{"compound": "NaBaTi2O6", "space_group": "P4/mmm", "method": "SevenNet-0 (machine-learned potential)", "lowest optical-branch frequency at the BZ center (negative for an imaginary mode) [cm^-1]": -187.0}
{"compound": "PoTeSe4", "space_group": "P2/m", "system": "+1.8% shear strain between [100] and [010]", "method": "PET-MAD-S 1.6+D3(BJ) (machine-learned potential)", "lowest optical-branch frequency at the BZ center (negative for an imaginary mode) [cm^-1]": 19.79}
{"compound": "Zn5SSe3Te", "space_group": "R3m", "method": "DFT-PBEsol", "lowest optical-branch frequency at the BZ center (negative for an imaginary mode) [cm^-1]": 33.44, "average κL at 300 K [W/(m·K)]": 9.954, "lattice thermal conductivity perpendicular to the c axis at 300 K [W/(m·K)]": 10.96, "direction-averaged lattice contribution to the thermal conductivity at 300 K with every element isotopically pure [W/(m·K)]": 10.35}
{"compound": "ScGe", "space_group": "Cmcm", "system": "+1.5% shear strain between [001] and [100]", "method": "DFT-PBEsol", "lowest optical-branch frequency at the BZ center (negative for an imaginary mode) [cm^-1]": 113.7}
{"compound": "CuAg2Al", "space_group": "I4/mmm", "system": "on the lattice of CuAg2In", "method": "optB88-vdW", "lowest optical-branch frequency at the BZ center (negative for an imaginary mode) [cm^-1]": 43.08}
{"compound": "YbHgSn", "space_group": "P6_3mc", "system": "+1% biaxial strain in the (0001) plane", "method": "DFT-r2SCAN", "lowest optical-branch frequency at the BZ center (negative for an imaginary mode) [cm^-1]": 50.27}
{"compound": "Mg2Cd3SeS4", "space_group": "Cm", "method": "DFT-PBEsol", "lowest optical-branch frequency at the BZ center (negative for an imaginary mode) [cm^-1]": 47.89, "ε∞ (isotropic average)": 5.455, "directionally averaged long-wavelength refractive index": 2.336}
{"compound": "BiPO4", "space_group": "Cmcm", "method": "DFT-PBEsol", "lowest optical-branch frequency at the BZ center (negative for an imaginary mode) [cm^-1]": 11.95, "ε∞ (isotropic average)": 4.314, "directionally averaged long-wavelength refractive index": 2.077}
{"compound": "Cu3SbS4", "space_group": "P-43m", "method": "PET-OMAD-S (machine-learned potential)", "lowest optical-branch frequency at the BZ center (negative for an imaginary mode) [cm^-1]": 65.66}
{"compound": "TaMoVCrC2", "space_group": "P4mm", "system": "-1% uniaxial strain along [110]", "method": "PET-OMat-S (machine-learned potential)", "lowest optical-branch frequency at the BZ center (negative for an imaginary mode) [cm^-1]": 136.5}
{"compound": "LaLuCu2O2Te2", "space_group": "P4mm", "system": "on the lattice of LaLuCu2O2Se2", "method": "DFT-HSE06", "lowest optical-branch frequency at the BZ center (negative for an imaginary mode) [cm^-1]": 67.80}
{"compound": "K2TaNb5O16", "space_group": "P1", "method": "DFT-r2SCAN", "lowest optical-branch frequency at the BZ center (negative for an imaginary mode) [cm^-1]": 66.58, "ε∞ (isotropic average)": 4.789, "directionally averaged long-wavelength refractive index": 2.188}
{"compound": "Hf2InN", "space_group": "P63/mmc", "system": "+1% biaxial strain in the (11-20) plane", "method": "DFT-PBEsol", "lowest optical-branch frequency at the BZ center (negative for an imaginary mode) [cm^-1]": 48.53}
{"compound": "antiperovskite Sr3SnO", "space_group": "Pm-3m", "system": "+1.6% uniaxial strain along [001], other dimensions held", "method": "PBEsol+D3", "lowest optical-branch frequency at the BZ center (negative for an imaginary mode) [cm^-1]": 83.11}
{"compound": "Ta5Cr", "space_group": "C2/m", "system": "+2% uniaxial strain along [001], other dimensions held", "method": "PET-OMat-S (machine-learned potential)", "lowest optical-branch frequency at the BZ center (negative for an imaginary mode) [cm^-1]": 85.50}
{"compound": "V7Re", "space_group": "I4/mmm", "method": "DFT-HSE06", "lowest optical-branch frequency at the BZ center (negative for an imaginary mode) [cm^-1]": 129.4}